Crystal & Space group & Theory & Result \\
\hline
Al$_{2}$AsGaSr & P3m1, no. 156 & MACE-MPA-0 (machine-learned potential) & volume of the unit cell 119.4 Å³; number of atoms in the cell 5; volume per atom 23.88 Å³ \\
alpha-cristobalite germanium dioxide & P4$_{1}$2$_{1}$2, no. 92 & rev-vdW-DF2 & volume of the unit cell 175.4 Å³; number of atoms in the cell 12 \\
Cu$_{2}$Pd$_{3}$W & P4/mmm, no. 123 & DFT-PBEsol & volume of the unit cell (Z = 1) 81.72 Å³ \\
As$_{2}$CuF$_{2}$GaLa$_{4}$ & C2/m, no. 12 & DFT-r2SCAN & volume of the unit cell (Z = 4) 944.0 Å³; volume per atom 23.60 Å³ \\
Ir$_{2}$Te$_{4}$Zn & Fd$\bar{3}$m, no. 227 & r²SCAN+rVV10 & volume of the unit cell 1403 Å³; number of formula units Z 8; volume per atom 25.06 Å³ \\
F$_{9}$Na$_{2}$Rb$_{3}$Zn & P$\bar{3}$m1, no. 164 & DFT-r2SCAN & volume of the unit cell 230.7 Å³; number of atoms in the cell 15 \\
Au$_{2}$In$_{6}$Pb & P$\bar{3}$m1, no. 164 & DFT-PBEsol & volume of the unit cell 464.3 Å³; number of formula units Z 2; volume per atom 25.79 Å³ \\
Li2In2SiSe6 & Cc & PBE0 & volume of the unit cell (Z = 4) 1139 Å³ \\